Calculated properties

Within PET-MAD-S 1.6 (machine-learned potential), Zn6SSe5 (P3m1) is found to have a unit cell volume (Z = 1) of 266.8 Å³.
Within SevenNet-l3i5 (machine-learned potential), Fe2O3 (No. 167) is found to have a conventional cell volume (hexagonal axes) of 295.6 Å³ and a number of atoms in the cell of 30.
Within DFT-PBE, fluorite-type CrH2 (remark: not the ground state) is found to have a volume of the conventional unit cell (Z = 4) of 69.31 Å³.
Al5Sb3As2 (Cm) was studied in hybrid DFT (HSE06), where its unit cell volume equals 532.5 Å³, its number of formula units Z equals 2 and its volume per atom equals 26.62 Å³.
Within DFT (r2SCAN), Mn(IO3)2 (P21) is found to have a cell volume V (Z = 2) of 277.7 Å³.
Within DFT (r2SCAN), CsCl-type CuZr is found to have a volume of the unit cell of 34.49 Å³ and a number of formula units Z of 1.
Within DFT (r2SCAN), zinc-blende IrN is found to have a unit cell volume (8 atoms) of 98.97 Å³.
Ti2SeS (Imm2) was studied in DFT (r2SCAN), where its unit cell volume (8 atoms) equals 128.2 Å³ and its volume per atom equals 16.02 Å³.
R8 Si (R-3) was studied in PW91, where its volume of the conventional unit cell (hexagonal axes) equals 438.9 Å³, its number of atoms in the cell equals 24 and its volume per atom equals 18.29 Å³.
Within DFT-PBE, Ge4Si3Sn (No. 6) is found to have a conventional cell volume of 189.4 Å³ and a number of formula units Z of 1.
Within DFT (r2SCAN), Sr2YTaO6 (P21/c) is found to have a cell volume V (20 atoms) of 281.8 Å³.
Within r²SCAN+rVV10, Au2Cs3I7 (No. 139) is found to have a cell volume V of 987.6 Å³ and a number of formula units Z of 2.
Within DFT (LDA), Al3Cu2 (No. 164) is found to have a unit cell volume of 70.76 Å³, a number of atoms in the cell of 5 and a volume per atom of 14.15 Å³.
Al8Cu3Ir (No. 89) was studied in DFT (LDA), where its volume of the conventional unit cell (Z = 1) equals 173.2 Å³.
Within DFT-PBEsol, AlGa2InSb4 (No. 121) is found to have a unit cell volume of 483.0 Å³ and a number of atoms in the cell of 16.
Ag2Bi2NaRb3 (No. 6) was studied in DFT (r2SCAN), where its cell volume equals 295.6 Å³ and its number of atoms in the cell equals 8.